Computed values

Within DFT-PBEsol, MgCa2S3 [P-3m1, trigonal] is found to have a constant-pressure heat capacity at room temperature of 139.92 J/(mol K), a S at 298.15 K of 163.68 J/(mol K), a static refractive index n(0) averaged over directions of 2.317 and an extraordinary minus ordinary refractive index of 0.006. Al2SrS4 [I422, tetragonal] was studied in DFT-PBEsol, where its constant-pressure heat capacity at room temperature equals 154.00 J/(mol K), its S at 298.15 K equals 193.06 J/(mol K), its static refractive index n(0) averaged over directions equals 2.202 and its extraordinary minus ordinary refractive index equals 0.122. SrLiP [Cmcm, orthorhombic] was studied in DFT-PBEsol, where its constant-pressure heat capacity at room temperature equals 67.74 J/(mol K) and its S at 298.15 K equals 87.63 J/(mol K). Sr3S2Se [P-3m1] was studied in DFT-PBEsol, where its constant-pressure heat capacity at room temperature equals 145.68 J/(mol K), its S at 298.15 K equals 217.68 J/(mol K), its static refractive index n(0) averaged over directions equals 2.250 and its extraordinary minus ordinary refractive index equals -0.004. Ru2ZrGe [P4/mmm, tetragonal] was studied in DFT-PBEsol (remark: doubtful: the result may have an error that comes from the set-up or the analysis), where its constant-pressure heat capacity at room temperature equals 94.92 J/(mol K) and its S at 298.15 K equals 123.64 J/(mol K). MgCaTe2 [R-3m, rhombohedral] was studied in DFT-PBEsol, where its constant-pressure heat capacity at room temperature equals 98.56 J/(mol K), its S at 298.15 K equals 160.24 J/(mol K), its static refractive index n(0) averaged over directions equals 2.770 and its extraordinary minus ordinary refractive index equals 0.013. Within DFT-PBEsol, CaMg2PAs [P3m1] is found to have a constant-pressure heat capacity at room temperature of 115.65 J/(mol K), a S at 298.15 K of 140.30 J/(mol K) and a static refractive index n(0) averaged over directions of 2.939. In4AuCu [P4/mmm, tetragonal] was studied in DFT-PBEsol, where its constant-pressure heat capacity at room temperature equals 152.82 J/(mol K) and its S at 298.15 K equals 265.50 J/(mol K). Within DFT-r2SCAN, Ag3CuMg4Sb4 [P-43m, cubic] is found to have a constant-pressure heat capacity at room temperature of 296.6 J/(mol K) and a S at 298.15 K of 459.5 J/(mol K). Within DFT-PBEsol, B5N4P [I-4, tetragonal] is found to have a constant-pressure heat capacity at room temperature of 103.7 J/(mol K), a S at 298.15 K of 48.98 J/(mol K), a static refractive index n(0) averaged over directions of 2.417 and an extraordinary minus ordinary refractive index of -0.012. InSiCN [P3m1, trigonal] was studied in DFT-PBEsol, where its constant-pressure heat capacity at room temperature equals 67.12 J/(mol K), its S at 298.15 K equals 61.68 J/(mol K) and its static refractive index n(0) averaged over directions equals 2.704. ScRbSe2 [R-3m, rhombohedral] was studied in DFT-PBEsol, where its constant-pressure heat capacity at room temperature equals 97.88 J/(mol K), its S at 298.15 K equals 155.20 J/(mol K) and its static refractive index n(0) averaged over directions equals 2.596. Measurements on Pd (Fm-3m) find a heat capacity of 25.5 J/(mol K) (fcc) and a standard entropy of 8.9 cal/(mol K) (298 K). Within DFT-PBEsol, fcc Pd (remark: doubtful: the average over energy may be far from the value at the Fermi level itself, and can even change the other way) is found to have a constant-pressure heat capacity at room temperature of 25.60 J/(mol K) and a S at 298.15 K of 36.01 J/(mol K). SrCaS2 [R-3m] was studied in DFT-PBEsol, where its constant-pressure heat capacity at room temperature equals 95.00 J/(mol K), its S at 298.15 K equals 123.68 J/(mol K), its static refractive index n(0) averaged over directions equals 2.248 and its extraordinary minus ordinary refractive index equals 0.004. Al2BaS4 [I422, tetragonal] was studied in DFT-PBEsol, where its constant-pressure heat capacity at room temperature equals 154.07 J/(mol K), its S at 298.15 K equals 201.25 J/(mol K), its static refractive index n(0) averaged over directions equals 2.158 and its extraordinary minus ordinary refractive index equals 0.086. Experiment gives BeO (P63mc) a heat capacity of 25 J/(mol K) (ceramic, BeO > 99%). Experiment gives BeO (alpha, P63mc) a standard entropy of 13.77 J/(mol K) (298.15 K). BeO [F-43m, cubic] was studied in DFT-PBEsol, where its constant-pressure heat capacity at room temperature equals 25.70 J/(mol K) and its S at 298.15 K equals 14.006 J/(mol K).